DFT results

Ba3S7Sb2 in #15, at T = 300 K by r2SCAN+rVV10 => frequency ω at which the normalized cumulative κL reaches 50% 27 cm^-1, frequency ω at which the normalized cumulative κL reaches 90% 54 cm^-1
α-Al by r²SCAN => mean net atomic charge of Al from Bader analysis 0.00 e
KReF6 in R-3m by r²SCAN => valence-band effective DOS at 300 K 6.3e+20 cm⁻³, energy separation to the next valence band of the same spin 0.02 eV
ordered ZnS0.75Te0.25 in #38 by PBEsol => formation enthalpy -0.66 eV/atom
Ce3Cs2S6 in #12 by r2SCAN+rVV10 => Drude plasma frequency 0.25 eV, rms electron group velocity at EF 0.20 ×10⁵ m/s, figure of merit ρ0λ 183 ×10⁻¹⁶ Ω m², minimum unscreened plasma frequency 0.02 eV, largest principal value of ωp 0.30 eV, ρ0λ along the best axis 122 ×10⁻¹⁶ Ω m²
Ca2In3Pd2 in #12 by r²SCAN => ρλ product along the least favorable axis 27.1 ×10⁻¹⁶ Ω m²
BaBr4 in #2 by r2SCAN+rVV10 => distance to the convex hull 25 meV atom⁻¹, cohesion energy 3.14 eV/atom, crystal density 4.62 g/cm3
tetragonal copper zinc germanium sulfide (001)/monoclinic AlGa3N4 (010) [wurtzite (11-20)] interface by r2SCAN+rVV10 with HSE06 band edges => VBM of Cu2ZnGeS4 relative to AlGa3N4 0.71 eV, CBM of Cu2ZnGeS4 relative to AlGa3N4 -1.36 eV
Ca2PdSn in #123 by PBEsol => lowest zone-center optical phonon frequency (negative if imaginary) 74.68 cm^-1
Al2As4Sr3 in #15 by TASK => calculated Eg 2.22 eV
Hf2NZr in #65 by r²SCAN => phonon cutoff frequency 616 cm^-1, average phonon frequency ⟨ω⟩ 234 cm^-1, Debye temperature θD from the average phonon frequency 449 K, maximum phonon gap 160 cm^-1, zero-point vibrational energy 43.6 meV atom⁻¹, constant-volume specific heat capacity at 298 K 0.189 J/g·K
perovskite LaO3Sc, small electron polaron by r²SCAN => stabilisation energy of the self-trapped state 0.14 eV, depth of the level below the bottom of the conduction band 0.68 eV, structural distortion energy ΔE_dist 0.54 eV, hopping barrier 0.07 eV
brownmillerite-type In2O5Sr2, -1.2% biaxial strain parallel to (100) by MACE-MPA-0 (machine-learned potential) => E_strained − E_unstrained 2.139 meV atom⁻¹, average in-plane stress (σxx + σyy)/2 (tensile > 0) -1.786 GPa
BaAg10Ga2 in Fmmm by r²SCAN => CIELAB lightness L* 90, a* (CIELAB colour) 1, colour coordinate b* 5, C*ab 5
Ag2CuKSe2 in #12 by r2SCAN with spin–orbit coupling => r2SCAN gap with SOC 0.08 eV
CrRu3Sc2 in #194, 99Ru Mössbauer spectrum by r²SCAN => Ru IS vs. Ru metal 0.23 mm/s, e²qQ for Ru 0.21 mm/s, main component Vzz of the EFG tensor at Ru 2.69 ×10²¹ V/m², Ru quadrupolar asymmetry parameter ηQ 0.29
Co3Fe5 in #229 by r²SCAN => formation enthalpy -0.18 eV/atom
C10H12CdN4O4 in #2, Va_O center, 2i position, fractional coordinates 0.13, 0.29, 0.89 by DD-RSH-CAM => (0/+2) transition level above the valence band 2.84 eV, (0/+2) transition level below the conduction band 3.92 eV, (-1/0) acceptor level above the valence band 5.38 eV, (-1/0) acceptor level below the conduction band 1.38 eV
KNbS4 in #15 by r2SCAN+rVV10 => conduction-band effective mass normal to the (001) plane 0.36 m₀, electron effective mass along the a axis 1.1 m₀, electron effective mass along b 1.7 m₀
MgNa6S4 in #186, Va_S center, Wyckoff site 2b, x = 1/3, y = 2/3, z = 0.06 by r2SCAN with HSE06 band edges (remark: further charges may be stable) => zero-phonon energy for hole capture at a centre of charge +1 1.89 eV, Franck–Condon shift for hole capture at charge +1 0.93 eV, mean phonon energy Eph for capture of a hole by the +1 charge state 27 meV, Huang–Rhys factor (lower bound) for hole capture in the +1 charge state 34.9, classical activation energy for non-radiative capture of a hole by the defect with charge +1 0.25 eV, emission peak energy for radiative hole capture in charge state +1 0.96 eV
LaP2(010) slab in #9 by RPBE => OH adsorption energy (RPBE) -1.46 eV, CO adsorption energy (RPBE) -0.62 eV, E_ads(OH) − E_ads(CO) (RPBE) -0.84 eV
CrGeSe3 in #148, at T = 600 K by r2SCAN+rVV10 => phonon thermal conductivity along the a axis 9.2 W/m·K, κL,b 9.2 W/m·K, lattice thermal conductivity κl in the c direction 1.0 W/m·K
CsCl-type ScZn by r²SCAN => unscreened plasma frequency 4.7 eV, rms electron speed at EF 0.47 ×10⁶ m/s, ω_log 16 meV, λ-weighted rms phonon frequency √⟨ω²⟩ 20 meV, λ⟨ω²⟩ 130 meV², median phonon energy weighted by α²F(ω)/ω 16 meV
CoMn3P in #99 by r²SCAN => calculated Eg 0.00 eV
CoPdAg2In in P3m1 by PBEsol => magnetic moment per atom 0.38 Bohr magnetons per atom
AuY5Zn4 in #123 by r²SCAN (remark: metallic, and in good metals electrons carry most of the heat) => bulk/shear modulus ratio 1.83, longitudinal sound velocity 4.28 km/s, transverse wave speed cT 2.40 km/s, average sound speed v_avg 2.68 km/s, TD 281 K, minimum lattice thermal conductivity 0.63 W/m·K
AlBa2BiO6 in #225 by r²SCAN => avg. on-site spring constant k of Ba 129 N/m, avg. on-site spring constant k of Bi 460 N/m, avg. on-site spring constant k of Al 175 N/m, avg. on-site spring constant k of O 144 N/m
Ca3Rh(CN)3 in P63/m by HSE06 with spin–orbit coupling => intrinsic conductivity per unit relaxation time (σ/τ) at T = 900 K 0.0053 ×10¹⁸ per Ω m s
BiCa4I5 in #12 by r2SCAN+rVV10 => average electron effective mass 0.47 m₀
Cs5BrCl4 in I4/m by r2SCAN+rVV10 => elastic stiffness constant C11 33.5 GPa, elastic stiffness constant C12 9.4 GPa, elastic stiffness constant C13 4.0 GPa, elastic stiffness constant C33 38.7 GPa, elastic stiffness constant C44 2.5 GPa, elastic stiffness constant C66 7.9 GPa
Hg2SSe2Zn in #36 by r²SCAN (remark: without LO-TO splitting) => maximum zone-center phonon frequency (no LO-TO splitting) 301 cm^-1
AsCu3Se4 in #121, -0.8% strain applied along the [001] axis by PBEsol => lowest zone-center optical phonon frequency (negative if imaginary) 60.59 cm^-1